First-principles data

When Pd5NiPt2Ge4Si4 (space group No. 107) is calculated with PBEsol, the unit cell volume (32 atoms) is 463.0 Å³.

When Mo2WB2 (space group No. 59) is calculated with r²SCAN, the cell volume is 114.4 Å³ and the number of formula units Z is 2.

When HfGeO4 (space group No. 65) is calculated with PET-MAD-S 1.6 (machine-learned potential), the unit-cell volume is 131.0 Å³, the number of atoms in the cell is 12 and the volume per atom is 10.91 Å³.

When Ga4Cu3Sc2 (space group No. 64) is calculated with r²SCAN, the conventional cell volume (36 atoms) is 559.1 Å³.

We ran PBEsol on Cr4CaO8 (space group No. 166) and found that its volume of the conventional unit cell (hexagonal axes) is 474.1 Å³ and its number of atoms in the cell is 39.

When BiSb5Se9 (space group No. 8) is calculated with rev-vdW-DF2, the volume of the conventional unit cell is 824.0 Å³ and the number of formula units Z is 2.

When CuIn3P2Te2 (space group Fmm2) is calculated with r²SCAN, the cell volume V (32 atoms) is 891.5 Å³ and the volume per atom is 27.86 Å³.

We ran PBE+U+D3(BJ) on Zn4TeS3 (space group No. 215) and found that its unit cell volume (8 atoms) is 173.0 Å³.

When CrRe2Ir2 (space group P63/mmc) is calculated with r²SCAN, the cell volume (10 atoms) is 141.7 Å³.

We ran r²SCAN on Pt2Pd2Mn (space group No. 12) and found that its unit cell volume is 149.9 Å³ and its number of formula units Z is 2.

When Cu3PtZn (space group C2/c) is calculated with PET-OMAD-S (machine-learned potential), the volume of the conventional unit cell is 249.8 Å³ and the number of atoms in the cell is 20.

When WYB4 (space group No. 55) is calculated with r²SCAN+rVV10, the cell volume (Z = 4) is 253.2 Å³.

When CaO (space group No. 136) is calculated with r²SCAN, the volume of the unit cell is 146.5 Å³ and the number of formula units Z is 4.

When Al3CuPt3 (space group No. 160) is calculated with SevenNet-0 (machine-learned potential), the volume of the unit cell (hexagonal axes) is 321.5 Å³ and the number of atoms in the cell is 21.

When Mn3OF5 (space group No. 12) is calculated with r²SCAN+U, the unit cell volume is 450.7 Å³, the number of atoms in the cell is 36 and the volume per atom is 12.52 Å³.

We ran r²SCAN on InHo (space group No. 221) and found that its unit-cell volume (Z = 1) is 51.50 Å³.